First-principles data

| Formula | Symmetry | Method | Result |
|---|---|---|---|
| TlCoTiS₃ | P2₁/m | DFT (r2SCAN) | principal EFG component Vzz at the Ti site -1.96 ×10²¹ V/m²; EFG asymmetry parameter η at the Ti site 0.16; Ti quadrupolar coupling magnitude 11.7 MHz; highest nuclear quadrupole resonance frequency of titanium 2.50 MHz |
| Mn₂PdTe₆ | P3̄1m | hybrid DFT (HSE06) | calculated bandgap 0.00 eV |